Calculated properties

Compound; System; Functional; Remark; Formation energy in charge state +1 [eV]; Formation energy in charge state -1 [eV]
melt-quenched amorphous O60Sr20Ti20; hydrogen in an interstitial position (H_i), site-averaged, EF at the VBM, chemical potential referenced to molecular H2; hybrid DFT (HSE06); "this method failed its lab check; a learned potential made the glass"; -3.42; 4.30